tetragonal Ta4NbC4 [I4/m, no. 87] was studied in r²SCAN, where its density of states at the Fermi level with spin-orbit coupling equals 0.34 per eV per atom and its cohesive energy including spin-orbit coupling equals 8.13 eV atom⁻¹.
Within r2SCAN+rVV10, monoclinic Ba5Sb8S17 [C2/c, no. 15] is found to have an effective electron mass in the a direction of 0.51 m_e, a b-axis electron effective mass of 0.77 m_e and an effective mass of electrons along the ab-plane normal of 23 m_e.
KBiGe2Cl8 [P-1] was studied in r2SCAN+rVV10, where its nearest-neighbour Ge–Cl distance equals 2.29 Å, its nearest-neighbour Bi–Cl distance equals 2.69 Å and its nearest-neighbour K–Cl distance equals 3.03 Å.
A B-for-Si substitution complexed with an O-for-C substitution in 4H-carborundum was studied in HSE06, where its complex binding energy ((B_Si–O_C) (q = +1) from B_Si (q = -1) + O_C (q = +2), isolated defects minus complex) equals 2.48 eV and its complex binding energy ((B_Si–O_C) (q = 0) from B_Si (q = -1) + O_C (q = +1), isolated defects minus complex) equals 1.72 eV.
a film of Ni3Sn4(100) on titanium dioxide (112) [I4_1/amd] was studied in r2SCAN+rVV10 with HSE06 band edges (remark: this method failed a lab check: a barrier's change between two metals on one substrate), where its ΦBn equals 0.25 eV and its ΦBp equals 3.35 eV.
orthorhombic Nb(S2)(P2S6) [Cmce, no. 64] was studied in HSE06, where its ε∞ equals 4.55, its real part of the refractive index equals 2.13, its optical birefringence equals 0.485, its optical reflectivity at photon energies below Eg equals 0.131 and its αel equals 36.3 Å³ per formula unit.
tetragonal TiVAl2 [P4/mmm, no. 123] was studied in r²SCAN, where its mean imaginary dielectric constant ε₂ due to interband transitions at wavelengths of 800 to 2500 nm equals 31.
Within r2SCAN+rVV10 with HSE06 band edges, t-ZrO2(001) on top of GST124(0001), fit 2 is found to have a VBO (ZrO2 relative to GeSb2Te4) of -4.15 eV and a CBO (ZrO2 relative to GeSb2Te4) of 1.32 eV.
Within r²SCAN, orthorhombic Zr3Ir2Pd [Cmmm, no. 65] is found to have an unscreened Drude plasma energy of 4.82 eV, a minimum unscreened plasma energy over polarizations of 4.09 eV, a lowest bulk plasmon energy of 11.67 eV, a localized surface plasmon resonance quality factor −ε1/ε2 at 633 nm of 0.44, a solar absorptance of an opaque sample of 39 % and a light transmittance τv of a 10 nm layer of 35 %.
tetragonal LaAlAs2 [I-42d, no. 122] was studied in HSE06+D3, where its calculated band gap equals 0.00 eV.
Within HSE06, orthorhombic ScWO4 [Cmmm, no. 65] is found to have a V/N of 11.5 A^3/atom.
the graphite–antimony telluride monolayer interface was studied in r2SCAN+rVV10, where its rigid work of separation equals 0.281 J m-2, its vertical separation dz at the interface equals 3.59 Å, its contact work function equals 4.34 eV and its vacuum level shift on adding the 2D layer equals 0.290 eV.
monoclinic C2H9MnNO7P2 [Cc, no. 9] was studied in HSE06, where its calculated Eg^dir equals 5.68 eV.
A neutral Be-site vacancy in tetragonal ordered BeSe0.5S0.5 [I-42d, no. 122] (Be-rich regime) was studied in r²SCAN, where its formation energy equals 4.47 eV.
A native O interstitial in monoclinic BaSn2O3 [C2/c, no. 15] was studied in r2SCAN with HSE06 band edges (remark: further charges may be stable), where its full width at half maximum of the emission band at 300 K for hole capture at charge -2 equals 0.40 eV.
tetragonal LaScGe (101) [I4/mmm, no. 139] (La-terminated, with Ge beneath) was studied in r²SCAN, where its vacuum work function equals 2.50 eV.
monoclinic Cd2MnSe3 [Cc, no. 9] was studied in HSE06, where its calculated Eg^dir equals 2.04 eV.
Within HSEsol, trigonal Ba2CoZnO2S2 [P3m1, no. 156] is found to have a largest on-site spin moment of 2.586 Bohr magnetons.
Within r2SCAN+rVV10, triclinic C17H17FO2 [P-1, no. 2] is found to have a ΔHf of -0.19 eV atom⁻¹.
orthorhombic Y2CoRhGa [Imm2, no. 44] was studied in r²SCAN, where its ⟨V_Bader⟩(Y) equals 15.9 Å3, its ⟨V_Bader⟩(Co) equals 19.1 Å3, its ⟨V_Bader⟩(Rh) equals 24.7 Å3 and its ⟨V_Bader⟩(Ga) equals 20.8 Å3.
Within r²SCAN, tetragonal Zr2Ru [I4/mmm, no. 139] is found to have a calculated band gap of 0.00 eV.
Ba3NiNb2O9 [P-3m1] was studied in r2SCAN+U, where its a-axis CTE at 300 K equals 10.2 ×10⁻⁶ K⁻¹, its thermal expansion coefficient along the b axis at 300 K equals 10.2 ×10⁻⁶ K⁻¹ and its coefficient of thermal expansion (CTE) in the c direction at 300 K equals 9.7 ×10⁻⁶ K⁻¹.
SrLaPt2In4 [Amm2] was studied in r²SCAN, where its La quadrupolar coupling constant CQ (absolute value) equals 70.1 MHz and its highest ν_NQR(La) equals 14.6 MHz.
Within SCAN+rVV10, orthorhombic Ga4NAs3 [Amm2, no. 38] is found to have a mean density of states in a window of roughly ±0.4 eV centred on EF of 0.121 states/eV per atom.